First-principles data

lanthanum niobate [#14] | r2SCANh (remark: the crystal is unstable) | negative of the energy of reaction with solid silicon 2.48 eV per Si atom